At the r²SCAN+rVV10 shifted to the HSE06 gap level, C₁₆H₁₄O₁₀ [P-1] shows a long-wavelength limit of the optical refractive index n∞ of 1.84, a high-frequency dielectric constant ε∞ of 3.38, an index of refraction at 589 nm of 1.93, a birefringence in the long-wavelength limit of 0.528, a Δn at 589 nm of 0.674 and an Abbe number of 11.
According to DFT (r2SCAN), PbZn3S2Se2 [Pm] has a lowest optical-branch frequency at the BZ center (negative for an imaginary mode) of 34.84 cm-1.
At the r²SCAN+rVV10 level, Ba₃GeO [Pm-3m] shows a dNN(Ba–O) of 2.67 Å and a dNN(Ba–Ge) of 3.78 Å.
According to r²SCAN + SOC, electrons in CsHoS₂ [R-3m] has a S (300 K, doping 1e+18 cm⁻³) of -511 uV/K, a S (300 K, doping 1e+19 cm⁻³) of -315 uV/K, a S (300 K, doping 1e+20 cm⁻³) of -137 uV/K and a S (300 K, doping 1e+21 cm⁻³) of -36 uV/K.
At the r²SCAN+D3(BJ) level, a sheet of Hg₄TeSO₈ [P2] (2L) shows a cleavage energy of 0.83 J m⁻².
According to DFT (r2SCAN), HfPdZn4 [P6/mmm] has an a-axis lattice constant of 4.278 Å, a c-axis length of 5.742 Å, a density of 9.969 g/cm³ and a nearest-neighbor distance averaged over all atoms of 2.595 Å.
At the DFT (r2SCAN) level, Ca₃InN₃ [Cmcm] (300 K) shows a κL along a in a single 100 nm grain of 3.2 W m⁻¹ K⁻¹, a b-axis κph within one 100 nm crystallite of 2.8 W m⁻¹ K⁻¹ and a c-axis lattice thermal conductivity of a single 100 nm grain of 3.7 W m⁻¹ K⁻¹.
According to r²SCAN+U, Cs₂CaPu₃O₁₂ [P-1] has a Ca quadrupolar coupling constant CQ (absolute value) of 1.22 MHz and a highest-frequency Ca NQR line of 0.241 MHz.
According to DFT (r2SCAN), MgPdIn [I4mm] has an ε2^inter(3 eV) of 13 and an ε2^inter(5 eV) of 5.3.
At the DFT (r2SCAN) level, TiTaRhPt [I-4m2] shows a per-atom electron population of the occupied Pt(5d) states of 8.8 and an EF-referenced center of mass of the occupied Pt 5d partial DOS of -4.47 eV.
At the DFT (r2SCAN) level, the a-Al₂O₃–OsTa interface (remark: a learned potential made the glass) shows a metal work function after separation from the dielectric of 4.006 eV and an unrelaxed work of adhesion of 2.965 J m⁻².
According to HSE06 + SOC, holes in w-BN has a peak τ-scaled power factor σS²/τ at room temperature of 8.4 ×10¹⁰ W/(m K² s), a peak τ-scaled power factor σS²/τ at 600 K of 24 ×10¹⁰ W/(m K² s) and a peak τ-scaled power factor σS²/τ at 900 K of 49 ×10¹⁰ W/(m K² s).
According to DFT (r2SCAN), Mg15Ni7Al8O15 [P4/mmm] has an enthalpy of formation of -2.16 eV atom⁻¹.
According to DFT (r2SCAN), Hf₂Co₂In [P4/mbm] has a shear modulus of 69.6 GPa, an E of 177 GPa, a Poisson coefficient of 0.28, a density of 11.5 g/cm³, a bulk modulus under hydrostatic loading of 131 GPa and a universal anisotropy of 0.31.
At the r²SCAN+U level, MgFeP₄O₁₂ [C2/c] shows a principal EFG component Vzz at the Mg site of 0.73 ×10²¹ V/m², an EFG asymmetry parameter η at the Mg site of 0.24, a Mg quadrupolar coupling constant CQ (absolute value) of 3.53 MHz, a highest-frequency Mg NQR line of 1.05 MHz, a principal EFG component Vzz at the Fe site of 16.5 ×10²¹ V/m² and an EFG asymmetry parameter η at the Fe site of 0.18.
According to rigid-ion Morse (force field), the Li₂MgTiO₄ (100) surface [I-4m2] (8.1 Å thick film) has a γ_surf of 1.03 J m⁻².